Simulation summary

formula & symmetry & method & interband ε2 (0.5 eV) & interband ε2 (0.75 eV) & interband ε2 (1 eV) & interband ε2 (1.25 eV) & interband ε2 (1.5 eV) & interband ε2 (2 eV) \\
\hline
CeCr2Al20 & Fd-3m & DFT-r2SCAN & 175 & 111 & 81 & 57 & 44 & 30 \\